First-principles data

| crystal | symmetry | functional | bulk modulus B$_{0}$ [GPa] |
|---|---|---|---|
| triclinic Ga$_{15}$V$_{47}$TiBC$_{16}$ | P1 | r²SCAN | 198 |
| rhombohedral VSc$_{3}$Mg$_{2}$S$_{8}$ | R-3m | r²SCAN | 77 |
| cubic antiperovskite Sr$_{3}$PN | - | r²SCAN+rVV10 | 55 |
| CaPd | Pnma | r²SCAN | 53 |
| tetragonal Rh$_{2}$HfSc | P4/mmm | r²SCAN | 161 |
| Zr6MnAu | I4/mmm | r²SCAN | 100 |
| cubic SnNbMn$_{2}$ | Fm-3m | r²SCAN | 115 |
| cubic InRhSb | F-43m | r²SCAN | 113 |
| triclinic Be$_{6}$P$_{3}$N | P1 | r²SCAN | 93 |
| monoclinic Cu$_{2}$GeTe$_{2}$S | Cc | r²SCAN+rVV10 | 63 |
| orthorhombic RuSi$_{2}$ | Cmce | r²SCAN | 201 |
| YMoN2 | P63/mmc | r²SCAN | 238 |
| tetragonal Ba$_{2}$P | I4/mmm | r²SCAN | 29 |
| orthorhombic Au$_{3}$Rb$_{2}$ | Immm | r²SCAN | 37 |
| UB4O8 | C2/c | r²SCAN+U | 168 |
| BaLaNiO4 | Cmcm | PET-OMAD-S (machine-learned potential) | 127 |